Computed values

Crystal & Space group & Case & Theory & Remark & Calculated Eg [eV] \\
\hline
triclinic BaAu2GeSeS3 & P1 & - & HSE06 hybrid DFT & - & 1.5 \\
tetragonal CGe2Si5 & I-42m & - & HSE06 hybrid DFT & - & 0.7 \\
HfTe & - & (11-20) film, about 7 Å thick & HSE06 hybrid DFT & - & 0.3 \\
tetragonal Rb2Li2BaF7 & I4/mmm & - & HSE06 hybrid DFT & - & 0.0 \\
orthorhombic dysprosium manganite & Pnma & - & r²SCAN+U & 4f levels left out & 0.5 \\
hexagonal La(BF4)3 & P63/m & - & HSE06 hybrid DFT & - & 9.3 \\
rhombohedral Pt3Pd5 & R-3m & with the lattice vectors of Pt3Ag5 & HSE06 hybrid DFT & - & 0.0 \\
Ca3Ag2 & P4/mbm & (100) surface, 4.0 Å film & HSE12s+SOC & - & 0.0 \\
tetragonal PdInSn2 & P4/mmm & - & r²SCAN+rVV10 & - & 0.0 \\
triclinic Zr3Ti3N & P1 & 6 GPa & r2SCAN meta-GGA & - & 0.0 \\
PdAg2S & Cmcm & - & HSE06 hybrid DFT & - & 0.0 \\
rhombohedral Ba3Er4O9 & R32 & - & GW (G0W0 from r²SCAN) & 4f levels left out & 5.2 \\